Simulation summary

rhombohedral SnP2S6 in R3; AMSET without the carriers' screening of phonons (r²SCAN's bands fitted to HSE06's, with spin-orbit coupling); ratio of POP to total scattering rate for holes in the pristine crystal at T = 900 K 95 %; thermoelectric power factor (PF) anisotropy ratio, best/worst axis, with hole doping optimized for the best axis (AMSET, T = 900 K) 8.0; peak thermoelectric power factor (PF) for holes along the most favorable axis calculated with AMSET at 900 K 10.5 μW/(cm K²); p-type conductivity at p = 10¹⁹ cm⁻³ and 900 K (AMSET) 2 S/cm; hole drift mobility μ computed using AMSET at a carrier density of 10¹⁹ cm⁻³ and 900 K 2 cm² V⁻¹ s⁻¹
Mg2AsN3 in Cmc21; AMSET without the carriers' screening of phonons (r²SCAN's bands fitted to HSE06's, with spin-orbit coupling); ratio of POP to total scattering rate for holes in the pristine crystal at T = 900 K 78 %; thermoelectric power factor (PF) anisotropy ratio, best/worst axis, with hole doping optimized for the best axis (AMSET, T = 900 K) 2.7; peak thermoelectric power factor (PF) for holes along the most favorable axis calculated with AMSET at 900 K 12.8 μW/(cm K²); p-type conductivity at p = 10¹⁹ cm⁻³ and 900 K (AMSET) 3 S/cm; hole drift mobility μ computed using AMSET at a carrier density of 10¹⁹ cm⁻³ and 900 K 2 cm² V⁻¹ s⁻¹